HSE06 predicts that Al2SiTe (space group I-42d, tetragonal) has an electronic permittivity of 9.42, a refractive index of 3.07, a birefringence of 0.023, a reflectance below the gap of 0.258 and an electronic polarisability of 18.5 Å³ per formula unit. r2SCAN predicts that Ba3Zn3Ge2 (space group Cmcm, orthorhombic) has a unscreened plasma energy of free electrons of 1.77 eV, a least unscreened plasma energy over polarisations of 1.29 eV, a lowest plasmon of 10.12 eV, a sunlight absorbed by an opaque piece of 54 %, a daylight through a 10 nm film of 34 % and a width of hyperbolic range of 0.00 eV. r2SCAN predicts that LaAg2Sn2 (space group P21/m, monoclinic) has a reflectance (450 nm) of 52 %, a reflectance (550 nm) of 53 %, a reflectance (633 nm) of 54 % and a reflectance (650 nm) of 54 %. Experiment gives Ba3(PO4)2 (R-3m) a density of 5.25 g/cm³. r2SCAN gives palmierite-type Ba3(PO4)2 a density of 5.22 g/cm³, an energy above competing phases of -144 meV/atom and a cohesive energy of 5.89 eV/atom. r2SCAN+rVV10 gives C22H24CdCl2N8O2S2 (space group P-1) a calculated band gap of 3.4 eV. HSE06 + SOC gives InS (space group R-3m, rhombohedral) a undoped conductivity over relaxation time (a, 900 K) of 0.00016 ×10¹⁸ per Ω m s and a undoped conductivity over relaxation time (c, 900 K) of 0.00031 ×10¹⁸ per Ω m s. LDA predicts that FeTi2Ge2 (space group P4/mbm) has a net moment of 0.2 μB/atom. r2SCAN gives Mg2AlSi2 (space group P-1, triclinic) a wavelength (dip in reflectance) of 670 nm and a reflectance (dip in reflectance) of 52 %. r2SCAN gives PdPt4Se8 (space group R-3m, rhombohedral) a resistivity times mean free path along worst axis of 63.3 ×10⁻¹⁶ Ω m². r2SCAN with HSE06 band edges predicts that a La vacancy (VLa) in LaPdSbO6 (space group P312, trigonal) (in equilibrium with the phases into which the crystal would decompose) has a formation energy with Fermi level at valence band top (charge -3) of 10.45 eV. r2SCAN+rVV10 gives Ba4O3(100) surface (space group P-43m, cubic) (half a plane of O termination above 2 Ba) an outer atoms move out from slab middle (O) of -2.57 Å. r2SCAN gives Ga4NPAs2 (space group P-4m2) an energy of formation of -0.3 eV/atom. r2SCAN shifted to the HSE06 gap predicts that Lu6Ge4O17 (space group P2/c, monoclinic) has an onset of direct absorption at 1 per μm of 5.80 eV, a calculated onset above band gap of 0.42 eV, an onset of direct absorption at 10 per μm of 6.83 eV, a direct absorption at 589 nm of 0.00 per μm and an efficiency of an ideal solar cell 0.5 μm thick by direct absorption of 0.0 %. r2SCAN predicts that Y3RhAg2 (space group P-3m1, trigonal) has a mean interband ε2 from 800 to 2500 nm of 23. r2SCAN gives Y6SbP3S2 (space group C2/m, monoclinic) a quadrupole coupling size (S) of 1.09 MHz and a highest NQR line (S) of 0.558 MHz. r2SCAN gives NaLi3U2Se6 (space group C2/m, monoclinic) a plasma frequency of 0.50 eV, a rms Fermi velocity of 0.76 ×10⁵ m/s, a resistivity times mean free path of 223 ×10⁻¹⁶ Ω m², a lowest plasma frequency of 0.15 eV, a highest plasma frequency of 0.82 eV and a resistivity times mean free path along best axis of 102 ×10⁻¹⁶ Ω m². MACE-MPA-0 (machine-learned potential) predicts that CaRuNiO6 (space group P312, trigonal) has a lowest optical phonon at the zone centre (negative if imaginary) of 112.3 cm⁻¹. r2SCAN predicts that Sr2CaPt2 (space group P4/mbm, tetragonal) has a reflectance (450 nm) of 42 %, a reflectance (550 nm) of 45 %, a reflectance (633 nm) of 45 % and a reflectance (650 nm) of 46 %. HSE06 gives C24H22Na2O12P4(010) surface (space group P-1, triclinic) (O (out of CO) termination above H, from the bulk band edges) a surface ionization energy of 7.2 eV. r2SCAN predicts that ScRh4CuAl2 (space group P4/mmm, tetragonal) has an electrons per atom (filled shells, Sc 3d) of 1.8, a band centre from the Fermi level (filled shells, Sc 3d) of -2.81 eV, an electrons per atom (filled shells, Rh 4d) of 8.5, a band centre from the Fermi level (filled shells, Rh 4d) of -2.54 eV, an electrons per atom (filled shells, Cu 3d) of 9.7 and a band centre from the Fermi level (filled shells, Cu 3d) of -2.36 eV. r2SCAN predicts that La2ZrS5 (space group Pnma, orthorhombic) has an elastic constant (C11) of 103 GPa, an elastic constant (C12) of 71.6 GPa, an elastic constant (C13) of 37.2 GPa, an elastic constant (C22) of 161 GPa, an elastic constant (C23) of 69.8 GPa and an elastic constant (C33) of 127 GPa. r2SCAN+D3 gives BaAg2SnS4 (space group I222, orthorhombic) a calculated least direct gap of 1.26 eV. r2SCAN gives Rb2Hf3OF12 (space group R-3m, rhombohedral) a gap slope with pressure of 42.4 meV/GPa, a calculated gap slope with log volume of -2.51 eV, a calculated least direct gap slope with log volume of -2.57 eV and a hydrostatic bulk modulus of 59.2 GPa. PET-OMAD-S (machine-learned potential) gives In3BP4 (space group P-4m2) a lowest optical phonon at the zone centre (negative if imaginary) of 50.20 cm⁻¹, a mean lattice thermal conductivity at 300 K of 10.12 W/(m K), a lattice thermal conductivity across the c axis at 300 K of 10.80 W/(m K), a lattice thermal conductivity along the c axis at 300 K of 8.762 W/(m K) and a mean lattice thermal conductivity at 300 K with a single isotope of each element of 10.16 W/(m K).